| formula | space group | system | theory | surface energy γ [J m⁻²] |
|---|---|---|---|---|
| TmMn6Al6 | Imm2, no. 44 | (0 1 1) surface | r2SCAN meta-GGA | 1.6 |